AgNiInF₆ (silver nickel indium fluoride) (P3̄1c) by r2SCAN+U -> total spin moment 0.00 μB per formula unit
ZrRh₆Si₄ (zirconium rhodium silicide) (P6̄m2) by DFT-r2SCAN -> total spin moment 0.00 μB/formula unit
Sr₆PbO₈ (strontium lead oxide) (Fm3̄m) by DFT-r2SCAN -> magnetic moment per formula unit 0.00 μB
CsAu(OH)2 (P1) by DFT-r2SCAN -> magnetic moment 0.00 μB per formula unit
Ag₈Mg₃PdSi₄Se₁₆ (P4̄m2) by HSEsol -> total magnetic moment per formula unit 2.00 μB
K₂Mg(CO₃)₂ (R3̄m) by optB86b-vdW -> total spin moment per formula unit 0.00 μB
MnFeCo3Ni3 (Cccm) by BEEF-vdW (remark: another spin order may be lower) -> net magnetic moment 12.46 μB/formula unit
LiFe₄As₄ (lithium iron arsenide) (P4mm) by DFT-r2SCAN -> total magnetic moment per formula unit 0.00 μB
Mg₄HfN₄ (magnesium hafnium nitride) (R3̄m) by DFT-r2SCAN -> magnetic moment per formula unit 0.00 μB
LaCoGe (P4/nmm) by mBEEF -> net moment 0.45 μB/formula unit
Y3MnAl3Ge2 (P-62m) by DFT-r2SCAN (remark: other calculations of this phase find no net moment) -> magnetic moment 2.29 μB per formula unit
Sr3Sc3Sb4 (C2/m) by DFT-r2SCAN (remark: the magnetic order is undecided) -> magnetic moment 2.84 μB/formula unit
SiSe (Cmc2₁) by r2SCAN+D4 -> magnetic moment 0.00 μB/formula unit
Li₃(CO₃)(OH) (P2₁/c) by HSE06+D3 -> total spin moment 0.00 μB/formula unit
Ca₄BiBr₅ (calcium bismuth bromide) (Cmmm) by r2SCAN+rVV10 -> net magnetic moment per formula unit 0.00 μB
quartz-type AlAsO₄ by DFT-r2SCAN -> total spin moment 0.00 μB/formula unit
Mn₂Ni₃Ge₂ (manganese nickel germanide) (P4̄m2) by DFT-r2SCAN -> total spin moment 8.14 μB/formula unit
PdSnGe (palladium tin germanide) (Pmn2₁) by DFT-PBEsol -> magnetic moment 0.00 μB per formula unit
SrRu2FeSn6 (Cmcm) by DFT-PBE (remark: another spin order may be lower) -> total spin moment 1.23 μB per formula unit
CaNiAs (calcium nickel arsenide) (I4₁md) by DFT-r2SCAN -> magnetic moment 0.00 μB per formula unit
BaSO₄ (I4̄2m) by DFT-r2SCAN -> total spin moment 0.00 μB/formula unit
Ti₂₁W₂O₄₈ (titanium tungsten oxide) (Pmm2) by r2SCAN+U -> net moment 0.00 μB per formula unit
Pd₃Co₂In₂ intermetallic (C2/m) by DFT-r2SCAN (remark: another spin order may be lower) -> total magnetic moment 3.96 μB per formula unit
LiScTe₂ (lithium scandium telluride) (R3̄m) by r2SCAN+rVV10 -> total spin moment per formula unit 0.00 μB
TiS2 (R-3m) by rev-vdW-DF2 -> magnetic moment 0.00 μB per formula unit
HgZr2TiS6 (R-3m) by DFT-r2SCAN -> magnetic moment 0.00 μB per formula unit
Cs₂PaO₄ (cesium protactinium oxide) (I4/mmm) by DFT-r2SCAN -> net magnetic moment per formula unit 0.00 μB
NdPtGe (neodymium platinum germanide) (Pnma) by DFT-PBE (remark: 4f moments left out) -> total magnetic moment 0.00 μB/formula unit
PuAu₂Si₂ (plutonium gold silicide) (I4/mmm) by DFT-r2SCAN -> total magnetic moment 0.00 μB/formula unit
BaCdI₄ (barium cadmium iodide) (P4/nbm) by HSE06+D3 -> net magnetic moment 0.00 μB per formula unit
CsMnP (cesium manganese phosphide) (P4/nmm) by DFT (LDA) (remark: other calculations of this phase find no net moment) -> magnetic moment 1.56 μB per formula unit
RaCaNi intermetallic (P2₁/m) by r2SCAN+rVV10 (remark: the magnetic order is undecided) -> net magnetic moment 0.1 μB per formula unit